Q: What does r2SCAN give for Gd₂O₆Se (space group I4̄2m)?
A: The unit cell volume is 252.2 Å³ and the number of formula units Z is 2.

Task: estimate the r2SCAN+rVV10 result for F₂O₆P₂Te (space group P3̄).
Answer: unit cell volume (Z = 1) 153.0 Å³

Task: estimate the r2SCAN result for IrSSb (space group Pca2₁).
Answer: volume of the unit cell 224.3 Å³, number of formula units Z 4 and volume per atom 18.69 Å³

Task: estimate the r2SCAN result for AsNa₃Se₃ (space group R3c).
Answer: unit cell volume (hexagonal axes) 1051 Å³ and number of formula units Z 6

Q: What does r2SCAN+U give for V3O7 (space group Pbca)?
A: The conventional cell volume is 611.6 Å³, the number of formula units Z is 4 and the volume per atom is 15.29 Å³.

Q: What does HSE06 give for Ir₂TaZr (space group Pm)?
A: The unit-cell volume is 68.42 Å³ and the number of atoms in the cell is 4.

Task: estimate the r2SCAN result for SnP (tin monophosphide) (space group R3m).
Answer: volume of the conventional unit cell (hexagonal axes, 12 atoms) 332.8 Å³ and volume per atom 27.73 Å³

Task: estimate the SevenNet-l3i5 (machine-learned potential) result for CdGe₂Sb₄Zn (space group I4̄).
Answer: unit-cell volume 501.6 Å³, number of atoms in the cell 16 and volume per atom 31.35 Å³

Q: What does PBEsol give for Ni₃Si (trinickel silicide) (space group Pm3̄m)?
A: The unit cell volume is 41.43 Å³ and the number of formula units Z is 1.

Task: estimate the PET-OMat-S (machine-learned potential) result for CaMn₂Pb₂ (space group I4/mmm) (remark: not the ground state).
Answer: cell volume V 252.9 Å³ and number of formula units Z 2

Task: estimate the r2SCAN+rVV10 result for PtCuAl2 (space group P-6m2).
Answer: cell volume (4 atoms) 56.64 Å³ and volume per atom 14.16 Å³

Q: What does vdW-DF-cx give for Au₃RbSe₂ (space group P3̄m1) (remark: doubtful: it relaxed to a cell whose proportions differ from the given one's by over 8%)?
A: The cell volume (Z = 1) is 162.4 Å³ and the volume per atom is 27.07 Å³.

Q: What does MACE-MPA-0 (machine-learned potential) give for Ge₂LaNi₂Ta (space group P3̄m1)?
A: The conventional cell volume (Z = 1) is 107.7 Å³.

Task: estimate the rev-vdW-DF2 result for HI₂Lu (space group P6₃/mmc).
Answer: volume of the unit cell 201.6 Å³ and number of formula units Z 2

Task: estimate the PBEsol result for In3Al4NAs6 (space group R3m).
Answer: cell volume V (hexagonal axes, Z = 3) 975.7 Å³

Q: What does Stillinger-Weber (force field) give for Hg₃S₂Se (space group P3m1)?
A: The volume of the conventional unit cell is 312.9 Å³ and the number of formula units Z is 2.

Task: estimate the r2SCAN result for C54 titanium digermanide.
Answer: cell volume V 380.0 Å³ and number of formula units Z 8

Q: What does SevenNet-l3i5 (machine-learned potential) give for LiNaSe₂ (space group P6₃/mmc)?
A: The cell volume (8 atoms) is 182.7 Å³.

Q: What does LDA give for SeTeZn₂ (space group P3m1)?
A: The unit cell volume is 98.24 Å³, the number of formula units Z is 1 and the volume per atom is 24.56 Å³.

Task: estimate the SevenNet-0 (machine-learned potential) result for Ca₄F₄STe (space group C2/m).
Answer: unit cell volume (20 atoms) 394.7 Å³

Task: estimate the r2SCAN+D4 result for Al₃In₃NP₅ (space group P3m1).
Answer: unit cell volume 253.4 Å³, number of formula units Z 1 and volume per atom 21.12 Å³

Task: estimate the EAM (force field) result for Ag₄PdPt₃ (space group C222).
Answer: cell volume (Z = 2) 244.5 Å³ and volume per atom 15.28 Å³

Task: estimate the r2SCAN+SOC result for BiIn₂LiSe₂ (space group I4̄m2).
Answer: conventional cell volume 361.7 Å³ and number of formula units Z 2

Task: estimate the r2SCAN+D3(BJ) result for H2O (space group Cmc21).
Answer: unit-cell volume (24 atoms) 227.2 Å³ and volume per atom 9.467 Å³

Q: What does PET-OMat-S (machine-learned potential) give for Ag₂HfSc (space group P4/mmm)?
A: The unit cell volume (4 atoms) is 80.24 Å³.

Q: What does HSE06+D3 give for WS₂ (tungsten disulfide) (space group R3m)?
A: The volume of the conventional unit cell (hexagonal axes) is 150.6 Å³ and the number of formula units Z is 3.

Task: estimate the PET-OMat-S (machine-learned potential) result for Cl₆CsHgIn (space group P312).
Answer: unit cell volume 322.5 Å³ and number of formula units Z 1

Q: What does r2SCAN give for AgAl₆In₅Ti₄ (space group Fmmm)?
A: The unit-cell volume is 1136 Å³, the number of atoms in the cell is 64 and the volume per atom is 17.76 Å³.

Q: What does TPSS give for B2 cadmium telluride?
A: The unit cell volume is 53.14 Å³ and the number of formula units Z is 1.

Task: estimate the r2SCAN+U result for Mn₁₉O₂₀Pb (space group P1).
Answer: conventional cell volume 545.2 Å³ and number of atoms in the cell 40

Q: What does BEEF-vdW give for phenakite-type FLiBe?
A: The unit cell volume (hexagonal axes) is 1446 Å³, the number of formula units Z is 18 and the volume per atom is 11.48 Å³.

Task: estimate the SevenNet-0 (machine-learned potential) result for CsPbI3 (space group Amm2).
Answer: cell volume V (Z = 4) 1025 Å³